First-principles data

Co5Ni3Pt2 (Amm2)
functional: PBEsol+DMFT
largest lasting moment of a d shell in the paramagnet: 1.167 μB
largest instantaneous moment of a d shell: 1.748 μB
mass enhancement of the quasiparticles: 2.532

LuSc3Ti2Co6 (Cm)
functional: PBEsol+DMFT
largest lasting moment of a d shell in the paramagnet: 0.311 μB
largest instantaneous moment of a d shell: 1.608 μB
mass enhancement of the quasiparticles: 1.519

Fe2Ni5Pd5 (Pmmm), 1 + 1 superlattice
functional: PBEsol+DMFT
largest lasting moment of a d shell in the paramagnet: 2.923 μB
largest instantaneous moment of a d shell: 3.044 μB

Mo3Au (Pm-3n)
functional: PBEsol+DMFT
largest lasting moment of a d shell in the paramagnet: 0.096 μB
largest instantaneous moment of a d shell: 1.782 μB
mass enhancement of the quasiparticles: 1.123

PtNi3 (P63/mmc)
functional: PBEsol+DMFT
largest lasting moment of a d shell in the paramagnet: 0.360 μB
largest instantaneous moment of a d shell: 1.060 μB
mass enhancement of the quasiparticles: 2.080

ZnCoTe2 (P-4m2)
functional: PBEsol+DMFT
largest lasting moment of a d shell in the paramagnet: 2.821 μB
largest instantaneous moment of a d shell: 2.864 μB

ScIrCoGe (F-43m)
functional: PBEsol+DMFT
largest lasting moment of a d shell in the paramagnet: 0.836 μB
largest instantaneous moment of a d shell: 1.539 μB
mass enhancement of the quasiparticles: 2.630

MnPSe4 (P-1)
functional: PBEsol+DMFT
largest lasting moment of a d shell in the paramagnet: 2.557 μB
largest instantaneous moment of a d shell: 2.926 μB

NiTeSe (P3m1)
functional: PBEsol+DMFT
largest lasting moment of a d shell in the paramagnet: 0.068 μB
largest instantaneous moment of a d shell: 1.040 μB
mass enhancement of the quasiparticles: 1.154

Ti8W (I4/mmm)
functional: PBEsol+DMFT
largest lasting moment of a d shell in the paramagnet: 0.345 μB
largest instantaneous moment of a d shell: 1.709 μB
mass enhancement of the quasiparticles: 1.259

MnCo2Fe9 (P4/mmm)
functional: PBEsol+DMFT
largest lasting moment of a d shell in the paramagnet: 0.867 μB
largest instantaneous moment of a d shell: 2.175 μB
mass enhancement of the quasiparticles: 2.038

niobium gallium carbide MAX phase, +1.6% biaxial strain in the (10-10) plane
functional: PBEsol+DMFT
largest lasting moment of a d shell in the paramagnet: 0.000 μB
largest instantaneous moment of a d shell: 1.696 μB
mass enhancement of the quasiparticles: 1.082